Simulation summary

DFT (PBEsol) gives mercury zinc telluride (HgZnTe₂) [Pmn2₁] a volume of the conventional unit cell of 247.8 Å³, a number of formula units Z of 2 and a volume per atom of 30.97 Å³.
vdW-DF2 gives zinc-blende CdTe [F-43m] a volume of the conventional unit cell (8 atoms) of 314.9 Å³.
r2SCAN meta-GGA gives potassium chlorate(V) phase II a volume of the conventional unit cell (hexagonal axes, 15 atoms) of 243.2 Å³.
r²SCAN+U+rVV10 predicts that mercury molybdenum chloride (HgMoCl₆) [P1̄] has a volume of the conventional unit cell of 205.5 Å³ and a number of atoms in the cell of 8.